Calculated properties

Task: estimate the DFT (r2SCAN) result for double perovskite TaYSr₂O₆(001) (remark: from the mean of two faces 1.4 eV apart; about 1.6 eV more on a face of like energy).
Answer: surface electron affinity χ from a semilocal functional 0.79 eV and surface semilocal ionization energy 5.22 eV